[r2SCAN+rVV10] MgZrZn2 [P4/mmm]: density = 5.80 g/cm3, energy above the convex hull of competing phases = 48 meV per atom, E_coh = 3.03 eV per atom, density of states at the Fermi level = 0.37 per eV per atom
[r2SCAN+rVV10] BiCrSe2 [R-3m]: shear modulus = 20.2 GPa, Young's modulus = 55.2 GPa, Poisson ratio (ν) = 0.36, density = 7.14 g/cm3, bulk modulus = 65.3 GPa, universal anisotropy factor AU = 7.1
[r2SCAN+U shifted to the HSE06 gap] Fr2V3O8 [P4bm]: direct absorption onset at α = 1 μm⁻¹ = 3.17 eV, calculated absorption edge offset above Eg = 0.08 eV, direct absorption onset at α = 10 μm⁻¹ = 3.23 eV, α_dir(589 nm) = 0.00 per μm, maximum theoretical PV efficiency for a 0.5-micrometer-thick absorber (direct absorption only) = 3.1 %
[r2SCAN+rVV10] AuGaTe2 [Ibam]: elastic tensor component C11 = 78.9 GPa, elastic tensor component C12 = 22.3 GPa, elastic tensor component C13 = 18.5 GPa, elastic tensor component C22 = 26.1 GPa, elastic tensor component C23 = 10.8 GPa, elastic tensor component C33 = 55.5 GPa
[r2SCAN shifted to the HSE06 gap] BaLa2O4 [Fd-3m]: direct absorption onset at α = 10 μm⁻¹ = 5.50 eV, α_dir(589 nm) = 0.00 per μm, maximum theoretical PV efficiency for a 0.5-micrometer-thick absorber (direct absorption only) = 0.0 %
[r2SCAN] AgCuAl2Te4 [I-4], (101) surface: γ_surf = 0.36 J/m2
[r2SCAN+U+rVV10] barium fluorotitanate(11-20) [R-3m]: γ_surf = 0.38 J/m2
[r2SCAN] Nb4Zn [C2/m]: Drude plasma frequency = 4.61 eV, √⟨v_F²⟩ = 3.82 ×10⁵ m/s, ρλ = 9.75 ×10⁻¹⁶ Ω m², minimum plasma frequency = 4.11 eV, maximum plasma energy ħω_p = 5.43 eV, resistivity × MFP along the best axis = 7.10 ×10⁻¹⁶ Ω m²